crystal	space group	theory	result
La2CF2	#164	DFT-r2SCAN	unit cell volume 91.18 Å³; number of formula units Z 1; volume per atom 18.24 Å³
La2CuSiN4	P4mm	DFT-r2SCAN	cell volume (8 atoms) 103.7 Å³
Pd2AuGaO5	#6	DFT-r2SCAN	unit cell volume 222.7 Å³; number of atoms in the cell 18
PtPbBiO6	#149	DFT-HSE06	unit-cell volume (Z = 1) 123.2 Å³; volume per atom 13.69 Å³
Ba2W2N5	#14	HSE06+D3	unit-cell volume (36 atoms) 700.6 Å³
NiCu3Al3	#160	DFT-r2SCAN	unit cell volume (hexagonal axes) 271.1 Å³; number of atoms in the cell 21
W2C	#140	MS-PBEl	conventional cell volume 142.4 Å³; number of atoms in the cell 12; volume per atom 11.87 Å³
Zr3VIn2C2	#156	DFT-r2SCAN	cell volume 137.1 Å³; number of formula units Z 1
Ca6VO8	#225	DFT-PBEsol	conventional cell volume (Z = 4) 812.8 Å³
Cd2ZnSeTe2	#44	SevenNet-0 (machine-learned potential)	cell volume 381.2 Å³; number of formula units Z 2
YScTaNbO8	#5	DFT-PBE	cell volume V (24 atoms) 286.0 Å³
Sc3RhIn2Al3	#189	DFT-r2SCAN	unit-cell volume 174.7 Å³; number of atoms in the cell 9
epsilon-Ti2N	P42/mnm	DFT-PBEsol	cell volume V 72.18 Å³; number of formula units Z 2
InAu2Sb	#166	BEEF-vdW	unit cell volume (hexagonal axes) 295.8 Å³; number of atoms in the cell 12; volume per atom 24.65 Å³
Ge2STeSe2	#8	rVV10	conventional cell volume 365.1 Å³; number of formula units Z 2; volume per atom 30.43 Å³
AgMg2InS4	#8	r2SCAN+rVV10	conventional cell volume (16 atoms) 372.6 Å³
SrBa2NSb	P4/mmm	PET-OMat-S (machine-learned potential)	unit-cell volume 162.3 Å³; number of formula units Z 1; volume per atom 32.47 Å³
Mn3Fe	#221	DFT-r2SCAN	unit-cell volume 41.25 Å³; number of formula units Z 1; volume per atom 10.31 Å³
Nb2WSi3C6	#156	DFT-PBEsol	conventional cell volume 143.0 Å³; number of formula units Z 1; volume per atom 11.92 Å³
ScGaTe3	#36	r2SCAN+D3(BJ)	unit cell volume 621.8 Å³; number of atoms in the cell 20
YNbO4	#141	DFT-r2SCAN	cell volume V 349.7 Å³; number of atoms in the cell 24
YbPdBi	F-43m	r2SCAN+rVV10	cell volume V (12 atoms) 295.7 Å³
SrMg2PAs	I4mm	DFT-r2SCAN	volume of the conventional unit cell (Z = 2) 235.0 Å³
SrAg3Ga2	P6/mmm	r2SCAN+SOC	unit cell volume 124.8 Å³; number of formula units Z 1; volume per atom 20.79 Å³
Ir4BSi	C2/m	DFT-r2SCAN	cell volume V 164.5 Å³; number of atoms in the cell 12
TaNb5W4Mo2	#107	DFT-PBEsol	conventional cell volume (Z = 2) 393.9 Å³; volume per atom 16.41 Å³
MgSn2Zn3Se6	P31m	PET-OMat-S+D3(BJ) (machine-learned potential)	volume of the conventional unit cell 330.2 Å³; number of formula units Z 1; volume per atom 27.52 Å³
Ti2PtSi2	#127	DFT-r2SCAN	volume of the unit cell 146.9 Å³; number of formula units Z 2
Y2InN	#63	DFT-r2SCAN	volume of the conventional unit cell (Z = 4) 328.2 Å³
InGaN2	P-4m2	DFT-r2SCAN	unit-cell volume 54.03 Å³; number of formula units Z 1; volume per atom 13.51 Å³
K2MgSnO4	#216	DFT-PBE	volume of the conventional unit cell (Z = 4) 701.6 Å³
LaOTeSe2	P4/nmm	r2SCAN+rVV10	volume of the unit cell (10 atoms) 235.9 Å³